Calculated properties

1. MgRuB [Fddd]: r2SCAN+rVV10 net magnetic moment per formula unit 0.00 μB
2. V2Ru4GaSi [P42/mmc]: optB88-vdW total magnetic moment per formula unit 0.18 μB
3. HfFe6Ir [P4/mmm]: DFT (r2SCAN) (remark: another spin order may be lower) magnetic moment 15.36 μB per formula unit
4. HfTiNb2 [F-43m]: DFT (PBEsol) magnetic moment 0.00 μB/formula unit
5. RuIr2ZnGa2Ge2 [Pnn2]: DFT (PBEsol) magnetic moment 0.00 μB/formula unit
6. Sc2NiGe [Amm2]: DFT (PBE) net magnetic moment per formula unit 0.00 μB
7. HoAl2 [Fd-3m]: DFT (r2SCAN) (remark: 4f moments left out) magnetic moment 0.00 μB per formula unit
8. FeSbO4 [I4_1md]: r2SCAN+U+rVV10 magnetic moment per formula unit 0.00 μB
9. VMnFeGa [F-43m]: r2SCAN+rVV10 (remark: doubtful) total spin moment 4.36 μB/formula unit
10. Ag5TeO5 [C2/m]: DFT (r2SCAN) magnetic moment 0.00 μB/formula unit
11. Zr2MnIr5B2 [P4/mbm]: DFT (r2SCAN) net magnetic moment 0.00 μB per formula unit
12. Mn3TiO6 [R3]: r2SCAN+rVV10 net moment per formula unit 0.00 μB
13. Zr3Pd [Cmcm]: DFT (r2SCAN) net magnetic moment 0.00 μB/formula unit
14. AlB2-type ZrB2: DFT (r2SCAN) magnetic moment 0.00 μB/formula unit
15. cubic CrN: r2SCAN+rVV10 (remark: not the ground state) total magnetic moment per formula unit 2.93 μB
16. antifluorite Li2Te: r2SCAN+rVV10 net moment per formula unit 0.00 μB
17. TeSeO4 [P21]: r2SCAN+rVV10 net magnetic moment per formula unit 0.00 μB
18. Hf2OsZn [Fm-3m]: DFT (r2SCAN) magnetic moment 0.00 μB per formula unit
19. TiNiAs [F-43m]: DFT (r2SCAN) net moment 0.00 μB per formula unit
20. LiAgBa2O4 [P4/mmm]: r2SCAN+rVV10 total magnetic moment 0.00 μB/formula unit
21. TiFeCo2 [Fm-3m]: DFT (PBE) net moment per formula unit 5.38 μB
22. Cs3Y2PuSe6 [C2/m]: r2SCAN+rVV10 magnetic moment 5.00 μB per formula unit
23. Tl4CeBi3Se8 [R-3m]: r2SCAN+rVV10 net magnetic moment per formula unit 0.00 μB
24. Ba3PdCrO6 [C2/c]: DFT (r2SCAN) total magnetic moment per formula unit 0.00 μB